Calculated properties

[r2SCAN+rVV10 with HSE06 band edges] Cu2HgSiTe4 (001)/antimony selenide (100) heterojunction: ΔEv (Cu2HgSiTe4 relative to Sb2Se3) = 1.01 eV, ΔEc (Cu2HgSiTe4 relative to Sb2Se3) = 0.36 eV
[r2SCAN+rVV10 with HSE06 band edges] strontium zinc oxide (100)/lutetium niobate (010) heterojunction: ΔEv (SrZnO2 relative to LuNbO4) = 1.28 eV, ΔEc (SrZnO2 relative to LuNbO4) = -0.07 eV
[r2SCAN+rVV10 with HSE06 band edges] germanium monosulfide (100)/aluminum antimonide (110) heterojunction: ΔEv (GeS relative to AlSb) = -0.83 eV, ΔEc (GeS relative to AlSb) = -0.69 eV
[r2SCAN+rVV10] beryllium telluride (110)/SiGe (110) heterojunction (remark: not checked against measurements): ΔEv (BeTe relative to SiGe) = -0.67 eV, ΔEc (BeTe relative to SiGe) = 0.68 eV